DFT-PBEsol run on tetragonal La2Pt2Pd4B (space group I4/mmm) finished: conventional cell volume (Z = 2) = 305.3 Å³, volume per atom = 16.96 Å³
DFT-PBEsol run on trigonal InCuSnBi (space group P3m1) finished: unit cell volume (Z = 1) = 98.10 Å³
DFT-PBEsol run on trigonal CdMgZn2S4 (space group P3m1) finished: volume of the conventional unit cell = 171.1 Å³, number of formula units Z = 1
PET-OMat-S (machine-learned potential) run on chalcopyrite AgGaS2 (space group I-42d) finished: cell volume = 353.7 Å³, number of formula units Z = 4, volume per atom = 22.11 Å³